Al3BN4 in Cm, monoclinic by r²SCAN -> volume of the conventional unit cell 148.5 Å³, number of atoms in the cell 16
TiTaFeCoAs2 in Pmn21 by PBEsol -> volume of the conventional unit cell 174.7 Å³, number of formula units Z 2
Mg3CdTe4 in Cm, monoclinic by PET-OMAD-S (machine-learned potential) -> volume of the conventional unit cell 537.1 Å³, number of formula units Z 2, volume per atom 33.57 Å³
LaNi4In in Cmmm, orthorhombic by r²SCAN -> volume of the conventional unit cell 189.8 Å³, number of formula units Z 2, volume per atom 15.82 Å³
CaAu2In in P63/mmc by r²SCAN -> volume of the conventional unit cell (Z = 2) 177.8 Å³
CsRb3P2Br10 in Pmm2, orthorhombic by PBEsol -> volume of the conventional unit cell 562.5 Å³, number of atoms in the cell 16
chalcopyrite AgFeSe2 in I-42d by PBEsol -> volume of the conventional unit cell 361.3 Å³, number of formula units Z 4
Sn5S6 in C2/m by PBEsol -> volume of the conventional unit cell (22 atoms) 546.2 Å³
W2Se5O in I4/mmm, tetragonal by PET-OMAD-S (machine-learned potential) -> volume of the conventional unit cell 413.6 Å³, number of formula units Z 2, volume per atom 25.85 Å³
NdMnZnGe2 in I-4m2 by r²SCAN -> volume of the conventional unit cell 188.9 Å³, number of formula units Z 2
SiGe in P21, monoclinic by PBEsol -> volume of the conventional unit cell 276.8 Å³, number of formula units Z 6
Zr4RuPt in I422, tetragonal by LDA -> volume of the conventional unit cell 229.7 Å³, number of atoms in the cell 12